According to hybrid DFT (HSE06), GaAsSe in Pbam has a computed band gap of 2.04 eV.
At the hybrid DFT (HSE06) level, MgCaBaP2 in #36 shows a computed band gap of 1.83 eV.
According to MS-B86bl, InAg4Ba2Si3 in #115 has a computed band gap of 0.00 eV.
According to DD-r2SCANH with spin-orbit coupling, orthorhombic zinc silicon nitride (r²SCAN-relaxed geometry) has a computed band gap of 5.57 eV.
At the hybrid DFT (HSE06) level, AlAg2F5 in #71 shows a computed band gap of 3.54 eV.
According to DFT (r2SCAN), PdMoV2 in #123 has a computed band gap of 0.00 eV.
At the hybrid DFT (HSE06) level, Cu8Se3S3 in #166 shows a computed band gap of 0.00 eV.
At the HSEsol level, platinum disulfide in #186 shows a computed band gap of 1.49 eV. Experimentally, PtS2 (P-3m1) has a band gap of 0.95 eV.
At the hybrid DFT (HSE06) level, MoTa2CO2 in #6 (in the unit cell of Ta2MoCN2) shows a computed band gap of 0.00 eV.
According to GW (G0W0@r2SCAN), Ti3GeO7 in P21/m has a computed band gap of 3.38 eV.
According to hybrid DFT (HSE06), dicalcium germanide in #62 has a computed band gap of 0.74 eV.
According to hybrid DFT (HSE06), the (110) surface of BiK3O4 in #2 (thickness t = 7.6 Å) has a computed band gap of 2.81 eV.
According to DFT (r2SCAN), Fe7Tc2 in #164 has a computed band gap of 0.00 eV.
At the r2SCAN+rVV10 level, As2Se2S in #166 shows a computed band gap of 0.61 eV. Measurements on As2Se2S (amorphous) find an optical gap of 1.94 eV.
At the DFT-PBEsol level, Cu9S5 in #166 shows a computed band gap of 0.00 eV.
At the hybrid DFT (HSE06) level, Al2GaZnCd in #107 shows a computed band gap of 0.00 eV.
At the hybrid DFT (HSE06) level, K2PbUS4 in P2/m shows a computed band gap of 2.46 eV.
At the DFT (r2SCAN) level, AlSr2NbO6 in P4/mmm shows a computed band gap of 0.80 eV.
According to hybrid DFT (HSE06), ThNiRbS3 in #63 has a computed band gap of 2.29 eV.
According to hybrid DFT (HSE06), TiCaAs2 in #166 has a computed band gap of 0.00 eV.
According to r2SCAN+U, WLiO3 in #9 has a computed band gap of 0.00 eV.
At the hybrid DFT (HSE06) level, Rb6O2Se in #12 shows a computed band gap of 1.44 eV.
According to hybrid DFT (HSE06), MnNaSi2O6 clinopyroxene has a computed band gap of 3.03 eV.
According to hybrid DFT (HSE06), Ba2Gd(BO3)2Cl in P21/m has a computed band gap of 5.75 eV.